Computed values

Calculations on SnCl2 (Fm-3m) with rev-vdW-DF2 yield an energy relative to the Pnma phase of 53.13 meV atom⁻¹.